compound & symmetry & method & result \\
\hline
tetragonal intermetallic SrCa2Pt2 & P4/mbm & DFT-r2SCAN & energy above hull 74 meV/atom; cohesive energy 4.27 eV/atom; states at Fermi level 0.18 per eV per atom; unenhanced Sommerfeld coefficient 2.15 mJ/(mol K²); density 7.18 g/cm³; formation energy with spin-orbit coupling -0.755 eV/atom \\
orthorhombic intermetallic Sc2TiZn3 & Cmmm & PBEsol+DMFT & electronic heat capacity coefficient γ 23.592 mJ/(mol K²) \\